| Compound | Space group | Case | Theory | Frequency of the lowest Γ-point optical mode (negative values denote imaginary frequencies) [cm^-1] |
|---|---|---|---|---|
| Ge5Si2C | P3m1 | - | r2SCAN meta-GGA | 63.25 |
| Cd6SeS3Te2 | C2 | +2.4% shear strain between [100] and [010] | Stillinger-Weber (force field) | 76.54 |